Computed values

r²SCAN+rVV10 run on Ta0.54Lu0.35Al0.11O2.04 glass (remark: a learned potential made the glass) finished: S_vib(300 K) = 2.48 k_B per atom, zero-point energy = 70.0 meV/atom
r2SCAN meta-GGA run on BaMgZnSn2 [I-4m2] finished: hull distance = 46 meV/atom, cohesive energy per atom = 2.84 eV atom⁻¹, DOS at EF = 0.18 per eV per atom, band value of the electronic specific heat coefficient = 2.15 mJ/(mol K²), mass density = 5.57 g/cm3, formation energy per atom including spin-orbit coupling = -0.496 eV atom⁻¹
PBEsol+DMFT run on YFe2GeSi [I4mm] finished: γ = 17.015 mJ/(mol K²)
r²SCAN, harmonic run on Nb2Co3Ga [P6_3/mmc] finished: entropy of lattice vibrations at 298 K at the r2SCAN level = 175.8 J/(mol K), highest q = 0 phonon frequency from the analytic part of the r2SCAN dynamical matrix = 346 1/cm, frequency of the most unstable phonon mode from r2SCAN (negative, or 0 if all modes are stable) = 0 1/cm, r2SCAN frequency of the lowest optical mode at Γ (negative values denote imaginary frequencies) = 90 1/cm, mean phonon wavenumber at the r²SCAN level = 191 1/cm, r2SCAN zero-point vibrational energy = 35.5 meV/atom